Simulation summary

With hybrid DFT (HSE06), we obtain for a Re-for-In substitution in a-In0.1429Ga0.1429Zn0.1429O0.5714 (arithmetic mean over sites) (remark: this method missed its lab check; a learned potential made the glass; often inside a band) a +3 → +2 charge transition level above the valence band top, atoms fixed in the relaxed structure of charge state +3 of 2.75 eV and a vertical charge transition level below the CBM, charge +3 to +2 of -0.02 eV.
With hybrid DFT (HSE06), we obtain for a N self-interstitial in a-Al0.5N0.5 (arithmetic mean over sites) (remark: this method missed its lab check in oxides; a learned potential made the glass) a +1 → 0 charge transition level above the valence band top, atoms fixed in the relaxed structure of charge state +1 of 2.31 eV, a vertical charge transition level below the CBM, charge +1 to 0 of 1.25 eV, a 0 → -1 charge transition level above the valence band top, atoms fixed in the relaxed structure of charge state 0 of 3.04 eV, a vertical charge transition level below the CBM, charge 0 to -1 of 0.50 eV, a -3 → -2 charge transition level above the valence band top, atoms fixed in the relaxed structure of charge state -3 of 1.26 eV and a vertical charge transition level below the CBM, charge -3 to -2 of 2.28 eV.
With hybrid DFT (HSE06), we obtain for a Pt interstitial in a-La0.1818Si0.1818O0.6364 (arithmetic mean over sites) (remark: this method missed its lab check; a learned potential made the glass) a +1 → +2 charge transition level above the valence band top, atoms fixed in the relaxed structure of charge state +1 of 0.68 eV, a vertical charge transition level below the CBM, charge +1 to +2 of 5.15 eV, a +1 → 0 charge transition level above the valence band top, atoms fixed in the relaxed structure of charge state +1 of 4.39 eV, a vertical charge transition level below the CBM, charge +1 to 0 of 1.44 eV, a 0 → +1 charge transition level above the valence band top, atoms fixed in the relaxed structure of charge state 0 of 0.64 eV and a vertical charge transition level below the CBM, charge 0 to +1 of 5.19 eV.
With hybrid DFT (HSE06), we obtain for a Zn-for-Al substitution in a-La0.2Al0.2O0.6 (arithmetic mean over sites) (remark: this method missed its lab check; a learned potential made the glass; only 1 of 6 sites gave a value) a -1 → 0 charge transition level above the valence band top, atoms fixed in the relaxed structure of charge state -1 of 0.00 eV and a vertical charge transition level below the CBM, charge -1 to 0 of 5.29 eV.
Calculations on a Ti interstitial in a-Hf0.3333O0.6667 (arithmetic mean over sites) with hybrid DFT (HSE06) (remark: this method missed its lab check; a learned potential made the glass; only 2 of 5 sites gave a value) yield a +2 → +1 charge transition level above the valence band top, atoms fixed in the relaxed structure of charge state +2 of 5.32 eV, a vertical charge transition level below the CBM, charge +2 to +1 of 0.37 eV, a 0 → +1 charge transition level above the valence band top, atoms fixed in the relaxed structure of charge state 0 of 4.01 eV and a vertical charge transition level below the CBM, charge 0 to +1 of 1.58 eV.
With hybrid DFT (HSE06), we obtain for an As-for-Si substitution in a-Si0.3636N0.1818O0.4545 (arithmetic mean over sites) (remark: this method missed its lab check in oxides; a learned potential made the glass; HSE06 spreads holes too much in silica; only 3 of 6 sites gave a value) a -1 → 0 charge transition level above the valence band top, atoms fixed in the relaxed structure of charge state -1 of 0.81 eV and a vertical charge transition level below the CBM, charge -1 to 0 of 4.94 eV.
Calculations on Pd on Ta's site in amorphous Ta2O5 (mean over sites) with hybrid DFT (HSE06) (remark: this method missed its lab check; a learned potential made the glass) yield a 0 → -1 charge transition level above the valence band top, atoms fixed in the relaxed structure of charge state 0 of 3.24 eV, a vertical charge transition level below the CBM, charge 0 to -1 of 1.64 eV, a -1 → 0 charge transition level above the valence band top, atoms fixed in the relaxed structure of charge state -1 of 0.29 eV, a vertical charge transition level below the CBM, charge -1 to 0 of 4.62 eV, a -1 → -2 charge transition level above the valence band top, atoms fixed in the relaxed structure of charge state -1 of 3.60 eV and a vertical charge transition level below the CBM, charge -1 to -2 of 1.29 eV.
Calculations on a N interstitial in a-In0.4O0.6 (arithmetic mean over sites) with hybrid DFT (HSE06) (remark: this method missed its lab check; a learned potential made the glass; only 1 of 5 sites gave a value) yield a -2 → -1 charge transition level above the valence band top, atoms fixed in the relaxed structure of charge state -2 of 1.02 eV and a vertical charge transition level below the CBM, charge -2 to -1 of 1.07 eV.
Calculations on a vacancy on the H site in hydrogenated amorphous silicon, with 10% H (arithmetic mean over sites) with hybrid DFT (HSE06) (remark: this method missed its lab check in oxides; a learned potential made the glass; only 3 of 6 sites gave a value) yield a +1 → 0 charge transition level above the valence band top, atoms fixed in the relaxed structure of charge state +1 of 0.77 eV, a vertical charge transition level below the CBM, charge +1 to 0 of 0.77 eV, a 0 → +1 charge transition level above the valence band top, atoms fixed in the relaxed structure of charge state 0 of 0.28 eV and a vertical charge transition level below the CBM, charge 0 to +1 of 1.25 eV.
With hybrid DFT (HSE06), we obtain for a Co interstitial in a-Al0.4O0.6 (arithmetic mean over sites) (remark: this method missed its lab check; a learned potential made the glass) a +3 → +2 charge transition level above the valence band top, atoms fixed in the relaxed structure of charge state +3 of 1.33 eV, a vertical charge transition level below the CBM, charge +3 to +2 of 4.14 eV, a +2 → +1 charge transition level above the valence band top, atoms fixed in the relaxed structure of charge state +2 of 4.34 eV, a vertical charge transition level below the CBM, charge +2 to +1 of 1.12 eV, a +1 → +2 charge transition level above the valence band top, atoms fixed in the relaxed structure of charge state +1 of 1.40 eV and a vertical charge transition level below the CBM, charge +1 to +2 of 4.06 eV.
Calculations on a Ti-for-Mg substitution in a-Ca0.1Mg0.1Si0.2O0.6 (arithmetic mean over sites) with hybrid DFT (HSE06) (remark: this method missed its lab check; a learned potential made the glass; HSE06 spreads holes too much in silica) yield a +2 → +1 charge transition level above the valence band top, atoms fixed in the relaxed structure of charge state +2 of 4.19 eV, a vertical charge transition level below the CBM, charge +2 to +1 of 1.54 eV, a +1 → +2 charge transition level above the valence band top, atoms fixed in the relaxed structure of charge state +1 of 0.89 eV, a vertical charge transition level below the CBM, charge +1 to +2 of 4.85 eV, a 0 → +1 charge transition level above the valence band top, atoms fixed in the relaxed structure of charge state 0 of 2.72 eV and a vertical charge transition level below the CBM, charge 0 to +1 of 3.01 eV.
Calculations on a vacancy on the O site in a-Al0.25Hf0.125O0.625 (arithmetic mean over sites) with hybrid DFT (HSE06) (remark: this method missed its lab check; a learned potential made the glass; only 4 of 12 sites gave a value) yield a 0 → -1 charge transition level above the valence band top, atoms fixed in the relaxed structure of charge state 0 of 6.34 eV and a vertical charge transition level below the CBM, charge 0 to -1 of -0.46 eV.
With hybrid DFT (HSE06), we obtain for a H-for-O substitution in a-W0.25O0.75 (arithmetic mean over sites) (remark: this method missed its lab check; a learned potential made the glass) a 0 → +1 charge transition level above the valence band top, atoms fixed in the relaxed structure of charge state 0 of 2.29 eV and a vertical charge transition level below the CBM, charge 0 to +1 of 1.47 eV.
Calculations on a Sr-for-Si substitution in a-N0.5714Si0.4286 (arithmetic mean over sites) with hybrid DFT (HSE06) (remark: this method missed its lab check in oxides; a learned potential made the glass; only 2 of 6 sites gave a value) yield a -2 → -1 charge transition level above the valence band top, atoms fixed in the relaxed structure of charge state -2 of 0.52 eV and a vertical charge transition level below the CBM, charge -2 to -1 of 3.64 eV.
With hybrid DFT (HSE06), we obtain for Ga on Si's site in amorphous HfSiO4 (mean over sites) (remark: this method missed its lab check; a learned potential made the glass) a 0 → -1 charge transition level above the valence band top, atoms fixed in the relaxed structure of charge state 0 of 2.80 eV, a vertical charge transition level below the CBM, charge 0 to -1 of 3.15 eV, a -3 → -2 charge transition level above the valence band top, atoms fixed in the relaxed structure of charge state -3 of 2.24 eV and a vertical charge transition level below the CBM, charge -3 to -2 of 3.72 eV.
Calculations on a Cd-for-Si substitution in a-Si0.4N0.4O0.2 (arithmetic mean over sites) with hybrid DFT (HSE06) (remark: this method missed its lab check in oxides; a learned potential made the glass; only 2 of 6 sites gave a value) yield a -2 → -1 charge transition level above the valence band top, atoms fixed in the relaxed structure of charge state -2 of 0.83 eV and a vertical charge transition level below the CBM, charge -2 to -1 of 4.13 eV.